First-principles data

Q: What does r2SCAN+rVV10 give for AuInMoS4 [P2, No. 3]?
A: The volume per atom is 23.6 Å³/atom.